DFT results

Crystal, System, Method, Thermopower at 300 K for a doping level of 1e+18 cm⁻³ [μV K⁻¹], Thermopower at 300 K for a doping level of 1e+19 cm⁻³ [μV K⁻¹], Thermopower at 300 K for a doping level of 1e+20 cm⁻³ [μV K⁻¹], Thermopower at 300 K for a doping level of 1e+21 cm⁻³ [μV K⁻¹]
γ-selenium(IV) oxide, electron transport, HSE06 + spin-orbit coupling, -574, -376, -181, -46